Computed values

r2SCAN meta-GGA predicts that a (101)-oriented surface of pentavanadium octasulfide (V5S8) (P2/m, no. 10) has a r2SCAN molecular adsorption energy of N2 of -0.66 eV.